Q: What does r²SCAN give for GdCrNbN4 (Amm2)?
A: The unit cell volume is 312.2 Å³ and the number of atoms in the cell is 28.

Task: estimate the BLYP result for NaTlSSe (I212121) (remark: doubtful: it relaxed to a cell whose proportions differ from the given one's by over 8%).
Answer: unit cell volume (16 atoms) 536.7 Å³

Task: estimate the PET-MAD-S 1.6+D3(BJ) (machine-learned potential) result for STO (R3m).
Answer: unit cell volume (hexagonal axes) 177.1 Å³, number of formula units Z 3 and volume per atom 11.81 Å³

Q: What does r²SCAN give for TlCrO4Br (C2/m)?
A: The unit cell volume (Z = 4) is 529.8 Å³.

Task: estimate the SevenNet-l3i5 (machine-learned potential) result for NbTaMo7 (Fmm2).
Answer: unit cell volume (36 atoms) 589.4 Å³ and volume per atom 16.37 Å³

Task: estimate the GGA-PBEsol result for K4ZnAsP (R3m).
Answer: unit cell volume (hexagonal axes, 21 atoms) 724.4 Å³

Q: What does r2SCAN+rVV10 give for Rb2AgHg2Cl8 (C2/m)?
A: The unit cell volume is 705.9 Å³ and the number of formula units Z is 2.

Task: estimate the r²SCAN result for Sr2Sc7Hf2In3C3O2 (P4mm).
Answer: unit cell volume 741.4 Å³, number of formula units Z 2 and volume per atom 19.51 Å³

Q: What does GGA-PBEsol give for CuNb2Sb3 (P-4m2)?
A: The unit cell volume is 115.8 Å³ and the number of formula units Z is 1.

Task: estimate the PET-OMat-S+D3(BJ) (machine-learned potential) result for InGa2TeSSe (Cm).
Answer: unit cell volume 653.6 Å³ and number of formula units Z 4

Q: What does GGA-PBE give for vanadium dioxide (Pnma)?
A: The unit cell volume (Z = 4) is 108.6 Å³.

Task: estimate the r²SCAN result for Li4Cu2GaGe (P-4m2).
Answer: unit cell volume 104.3 Å³ and number of formula units Z 1

Q: What does r2SCAN+rVV10 give for CrTeCl (P3m1)?
A: The unit cell volume is 74.19 Å³, the number of formula units Z is 1 and the volume per atom is 24.73 Å³.

Q: What does mBEEF give for RbLiPdF6 (P312)?
A: The unit cell volume is 145.5 Å³ and the number of atoms in the cell is 9.

Q: What does r²SCAN give for MnHf2MoN2 (Pmma)?
A: The unit cell volume is 152.4 Å³ and the number of formula units Z is 2.

Q: What does vdW-DF-cx give for ZrS2 (R-3m)?
A: The unit cell volume (hexagonal axes) is 204.9 Å³, the number of atoms in the cell is 9 and the volume per atom is 22.77 Å³.

Task: estimate the PBEsol+D3(BJ) result for Cs2LiBiCl6 (P4/mmm).
Answer: unit cell volume (10 atoms) 295.0 Å³ and volume per atom 29.50 Å³

Q: What does GGA-PBEsol give for AlNi2Cu5 (C2/m)?
A: The unit cell volume (16 atoms) is 181.2 Å³.

Task: estimate the PET-OMat-S (machine-learned potential) result for CuAu-I-type MnPd.
Answer: unit cell volume 30.42 Å³, number of atoms in the cell 2 and volume per atom 15.21 Å³

Task: estimate the vdW-DF3-opt1 result for IrRhCu2 (P4mm).
Answer: unit cell volume (Z = 1) 51.16 Å³

Task: estimate the r²SCAN result for Ca5MgIn6 (Immm).
Answer: unit cell volume 654.7 Å³, number of formula units Z 2 and volume per atom 27.28 Å³

Q: What does HSE give for TiCoNiZn (F222)?
A: The unit cell volume is 193.1 Å³ and the number of formula units Z is 4.

Q: What does r2SCAN+rVV10 give for C7H9NO (P21/c)?
A: The unit cell volume (72 atoms) is 641.5 Å³ and the volume per atom is 8.910 Å³.

Task: estimate the GGA-PBEsol result for PbMoF6 (P312).
Answer: unit cell volume 135.0 Å³ and number of formula units Z 1